DFT results

[r2SCAN meta-GGA] NaLi2AlH6 (space group R3, #146): hole mass (in the ab plane) = 4.2 m_e, hole mass (along c) = 1.6 m_e
[r²SCAN+U] Mn7V5O16 (space group P21/c, #14): hole mass (at 3° from the normal to the ab plane) = 6.3 m_e, hole mass (along b) = 12 m_e, hole mass (at 3° from a) = 18 m_e
[r2SCAN meta-GGA] SrMgF4 (space group P21/c, #14): hole mass (along c) = 1.6 m_e
[r2SCAN meta-GGA] YZrO3 (space group C2, #5): hole mass (along b) = 5.7 m_e, hole mass (at 11° from c) = 26 m_e, hole mass (at 11° from the normal to the bc plane) = 31 m_e
[r²SCAN+U+rVV10] RbTlFe2Cl8 (space group C2/m): hole mass (at 10° from [101]) = 3.4 m_e, hole mass (along b) = 7.1 m_e, hole mass (at 7° from [10−1]) = 14 m_e
[r2SCAN meta-GGA] Li2LaYSe4 (space group P2/m): hole mass (normal to the bc plane) = 0.43 m_e, hole mass (along c) = 2.0 m_e, hole mass (along b) = 2.1 m_e
[r2SCAN meta-GGA] SrP5 (space group P21): hole mass (along b) = 0.72 m_e, hole mass (at 6° from [10−1]) = 2.5 m_e, hole mass (at 10° from [101]) = 3.9 m_e
[r²SCAN+U] AgFe2F8 (space group C2/m, #12): hole mass (at 24° from [101]) = 2.6 m_e, hole mass (along b) = 6.1 m_e